First-principles data

cubic Laves phase lanthanum dialuminide (Fd-3m, No. 227); vdW-DF2; N(E) within ~0.2 eV of E_F: 0.631 states/eV per atom
Si3CGe2 (I-4m2, No. 119), (100)-oriented surface, thickness t = 7.2 Å; rev-vdW-DF2; N(E) within ~0.2 eV of E_F: 0.234 states/eV per atom